[r2SCAN with HSE06 band edges] β-zinc diphosphide (space group No. 14), vacant Zn site (Va_{Zn}), site 4e at 0.08 0.25 0.39 (remark: further charges may be stable): transition level above valence band (0/-1) = 0.26 eV, transition level below conduction band (0/-1) = 1.19 eV, transition level above valence band (-1/-2) = 0.80 eV, transition level below conduction band (-1/-2) = 0.65 eV
[PBEsol] Sr₃PBr₃ (space group No. 221): static dielectric constant = 11
[r2SCAN] BaMg₂O₃ (space group No. 71): shear modulus = 68 GPa, Young's modulus = 171 GPa
[r2SCAN+rVV10] Nb3Te4 (space group P63/m): permittivity at 633 nm (ε1) = 11, permittivity at 633 nm (ε2) = 19
[r2SCAN+rVV10] C₉H₁₃NO₆ (space group No. 4): electrons per atom (filled shells, N 2p) = 3.5, band centre from the valence band top (filled shells, N 2p) = -4.49 eV
[r2SCAN+rVV10 with HSE06 band edges] orthorhombic Ca₂Si(011)/cubic CdSe(110) stack: valence offset (film less substrate) = 1.64 eV, conduction offset (film less substrate) = 0.93 eV
[r2SCAN+U] NpPuO6Br2 (space group C2/m): net magnetic moment = 0.0 μB per atom
[r2SCAN] Rh₂Al₃ (space group No. 164): volume = 15 Å³ per atom